First-principles data

Crystal  Space group  Functional  Result
orthorhombic SnVSb  Fmmm  r²SCAN  EFG tensor eigenvalue Vzz for V -2.31 ×10²¹ V/m²; electric field gradient asymmetry η at the vanadium nucleus 0.54; magnitude of the V quadrupole coupling constant 2.90 MHz; maximum vanadium nuclear quadrupole resonance (NQR) frequency 0.603 MHz; EFG tensor eigenvalue Vzz for Sn -13.0 ×10²¹ V/m²; electric field gradient asymmetry η at the tin nucleus 0.65
orthorhombic Cu2MgGe  Cmcm  r²SCAN  EFG tensor eigenvalue Vzz for Mg 0.61 ×10²¹ V/m²; electric field gradient asymmetry η at the magnesium nucleus 0.37; magnitude of the Mg quadrupole coupling constant 2.93 MHz; maximum magnesium nuclear quadrupole resonance (NQR) frequency 0.857 MHz; EFG tensor eigenvalue Vzz for Cu -2.21 ×10²¹ V/m²; electric field gradient asymmetry η at the copper nucleus 0.08
monoclinic SnYCsTe3  P21/m  r²SCAN+rVV10  EFG tensor eigenvalue Vzz for Cs -5.47 ×10²¹ V/m²; electric field gradient asymmetry η at the cesium nucleus 0.26; magnitude of the Cs quadrupole coupling constant 0.454 MHz; maximum cesium nuclear quadrupole resonance (NQR) frequency 0.097 MHz; EFG tensor eigenvalue Vzz for Y 0.91 ×10²¹ V/m²; electric field gradient asymmetry η at the yttrium nucleus 0.90
RbTlSn2Br6  C2/c  r²SCAN+rVV10  EFG tensor eigenvalue Vzz for Rb 2.93 ×10²¹ V/m²; electric field gradient asymmetry η at the rubidium nucleus 0.05; magnitude of the Rb quadrupole coupling constant 9.45 MHz; maximum rubidium nuclear quadrupole resonance (NQR) frequency 4.73 MHz; EFG tensor eigenvalue Vzz for Tl -6.62 ×10²¹ V/m²; electric field gradient asymmetry η at the thallium nucleus 0.69
triclinic Zn2Cu6Ge  P-1  r²SCAN  EFG tensor eigenvalue Vzz for Zn 1.43 ×10²¹ V/m²; electric field gradient asymmetry η at the zinc nucleus 0.93; magnitude of the Zn quadrupole coupling constant 4.21 MHz; maximum zinc nuclear quadrupole resonance (NQR) frequency 1.12 MHz; EFG tensor eigenvalue Vzz for Ge 2.67 ×10²¹ V/m²; electric field gradient asymmetry η at the germanium nucleus 0.14
Ba2SnSbTe5  Cmc21  r²SCAN+rVV10  EFG tensor eigenvalue Vzz for Sn -6.75 ×10²¹ V/m²; electric field gradient asymmetry η at the tin nucleus 0.88; EFG tensor eigenvalue Vzz for Sb 11.7 ×10²¹ V/m²; electric field gradient asymmetry η at the antimony nucleus 0.62; magnitude of the Sb quadrupole coupling constant 153 MHz; maximum antimony nuclear quadrupole resonance (NQR) frequency 43.2 MHz
orthorhombic SnGa5  Immm  r²SCAN  EFG tensor eigenvalue Vzz for Sn -11.4 ×10²¹ V/m²; electric field gradient asymmetry η at the tin nucleus 0.80
triclinic C20H24N2O6  P-1  r²SCAN+rVV10  EFG tensor eigenvalue Vzz for N -7.38 ×10²¹ V/m²; electric field gradient asymmetry η at the nitrogen nucleus 0.11; magnitude of the N quadrupole coupling constant 3.65 MHz; maximum nitrogen nuclear quadrupole resonance (NQR) frequency 2.83 MHz
monoclinic IrAg2LiF8  P2/m  r²SCAN+rVV10  EFG tensor eigenvalue Vzz for Li -0.34 ×10²¹ V/m²; electric field gradient asymmetry η at the lithium nucleus 0.13; magnitude of the Li quadrupole coupling constant 0.328 MHz; maximum lithium nuclear quadrupole resonance (NQR) frequency 0.165 MHz; electric field gradient asymmetry η at the silver nucleus 0.90
triclinic Hg2CuLiBr6  P1  r²SCAN+rVV10  EFG tensor eigenvalue Vzz for Li -0.021 ×10²¹ V/m²; electric field gradient asymmetry η at the lithium nucleus 0.30; magnitude of the Li quadrupole coupling constant 0.020 MHz; maximum lithium nuclear quadrupole resonance (NQR) frequency 0.010 MHz; EFG tensor eigenvalue Vzz for Cu 8.27 ×10²¹ V/m²; electric field gradient asymmetry η at the copper nucleus 0.05
orthorhombic Tl2NaBr3  Immm  r²SCAN+rVV10  EFG tensor eigenvalue Vzz for Na 0.64 ×10²¹ V/m²; electric field gradient asymmetry η at the sodium nucleus 0.37; magnitude of the Na quadrupole coupling constant 1.61 MHz; maximum sodium nuclear quadrupole resonance (NQR) frequency 0.825 MHz; EFG tensor eigenvalue Vzz for Tl 4.75 ×10²¹ V/m²; electric field gradient asymmetry η at the thallium nucleus 0.41
Zr6TiGa2  P-62m  r²SCAN  EFG tensor eigenvalue Vzz for Ti 1.14 ×10²¹ V/m²; electric field gradient asymmetry η at the titanium nucleus 0.00; magnitude of the Ti quadrupole coupling constant 6.79 MHz; maximum titanium nuclear quadrupole resonance (NQR) frequency 1.46 MHz; EFG tensor eigenvalue Vzz for Ga 1.75 ×10²¹ V/m²; electric field gradient asymmetry η at the gallium nucleus 0.00